According to WC, K2IBr3 [C2/m] has a unit cell volume (12 atoms) of 495.2 Å³.

According to r2SCAN meta-GGA, Ni2HfGa [P63/mmc] has a unit cell volume (8 atoms) of 112.5 Å³.

At the r2SCAN meta-GGA level, Sc5PtIn4 [P4/mmm] shows a unit cell volume (Z = 1) of 215.1 Å³ and a volume per atom of 21.51 Å³.

According to rVV10, TiZrSSe3 [P3m1] has a unit cell volume (6 atoms) of 141.9 Å³.

At the r2SCAN meta-GGA level, platinum trifluoride [R-3] shows a unit cell volume (hexagonal axes) of 320.9 Å³ and a number of formula units Z of 6.

At the r2SCAN+rVV10 level, Cu4IrNiAl6 [P4mm] shows a unit cell volume of 152.5 Å³ and a number of atoms in the cell of 12.

At the r2SCAN+rVV10 level, W2Mo8Cr [C2/m] shows a unit cell volume of 335.2 Å³, a number of atoms in the cell of 22 and a volume per atom of 15.24 Å³.

According to DFT (PBEsol), KScC2O6 [R-3] has a unit cell volume (hexagonal axes, Z = 3) of 383.7 Å³ and a volume per atom of 12.79 Å³.

According to r2SCAN+D4, SbPH3Cl3 [P21/m] has a unit cell volume (16 atoms) of 341.6 Å³ and a volume per atom of 21.35 Å³.

At the DFT (PBEsol) level, Mg2Zn3S5 [I-4m2] shows a unit cell volume of 410.1 Å³, a number of formula units Z of 2 and a volume per atom of 20.50 Å³.

At the TPSS level, OsP4 [C2221] shows a unit cell volume (Z = 4) of 314.7 Å³.

According to r2SCAN+D3(BJ), C10H24P2O4 [C2/m] (remark: doubtful: the cell isn't fully relaxed) has a unit cell volume of 744.5 Å³ and a number of atoms in the cell of 80.

According to PET-OMAD-S (machine-learned potential), LiNbO3-type zinc metatitanate has a unit cell volume (hexagonal axes, Z = 6) of 305.6 Å³.

According to PET-OMAD-S (machine-learned potential), Ba2NiPtS6 [P3m1] has a unit cell volume of 216.9 Å³ and a number of formula units Z of 1.

At the DFT (PBEsol) level, Pb2ZrSnO6 [P4mm] shows a unit cell volume of 140.6 Å³ and a number of formula units Z of 1.

According to DFT (PBEsol), ThSn6Ru4Te6 [R-3] has a unit cell volume (hexagonal axes, 102 atoms) of 2429 Å³.

According to rSCAN, hafnium ditelluride [Pa-3] has a unit cell volume (12 atoms) of 357.3 Å³ and a volume per atom of 29.77 Å³.

At the rev-vdW-DF2 level, PdNiSi2 [Pmc21] shows a unit cell volume (Z = 2) of 108.0 Å³.

According to vdW-DF3-opt2, Th2IrC2 [I4/mmm] has a unit cell volume (Z = 2) of 179.3 Å³.

According to r2SCAN meta-GGA, rutile hafnia has a unit cell volume (6 atoms) of 74.38 Å³.

According to DFT (PBEsol), Ba2Ni3O8 [C2/m] has a unit cell volume (26 atoms) of 336.5 Å³ and a volume per atom of 12.94 Å³.

According to r2SCAN meta-GGA, ZrTi3O2S2 [P3m1] has a unit cell volume of 102.8 Å³ and a number of formula units Z of 1.

According to RPBE, Hf2Ti2C3N [R-3m] has a unit cell volume (hexagonal axes, Z = 3) of 275.5 Å³.

According to r2SCAN meta-GGA, Rb2GeClBr3 [Immm] has a unit cell volume of 490.0 Å³ and a number of atoms in the cell of 14.

At the optB88-vdW level, Mg2GeSe4 [Pnma] shows a unit cell volume of 681.5 Å³, a number of atoms in the cell of 28 and a volume per atom of 24.34 Å³.

According to DFT (PBE), Y3Cr7B2 [P63/mmc] has a unit cell volume (24 atoms) of 347.5 Å³.

At the MACE-MPA-0 (machine-learned potential) level, AuB4 [R-3m] shows a unit cell volume (hexagonal axes) of 132.9 Å³ and a number of atoms in the cell of 15.

According to r2SCAN meta-GGA, Zr4Pb3C3 [R-3m] has a unit cell volume (hexagonal axes) of 580.5 Å³ and a number of formula units Z of 3.

At the SevenNet-l3i5 (machine-learned potential) level, SrMg2PbTe4 [P2/m] shows a unit cell volume (Z = 1) of 253.1 Å³.

According to r2SCAN meta-GGA, Y2Mn2Co15 [R-3m] has a unit cell volume (hexagonal axes) of 733.6 Å³ and a number of formula units Z of 3.

According to DFT (PBEsol), Ba2SnS4 [Ama2] has a unit cell volume of 819.9 Å³ and a number of formula units Z of 4.

At the r2SCAN+rVV10 level, alpha-Bi2O3 [P21/c] shows a unit cell volume (20 atoms) of 325.2 Å³.